Q: What does r2SCAN give for Zn3InGa3 (P63/mmc, no. 194)?
A: The g(E_F) is 0.35 per eV per atom.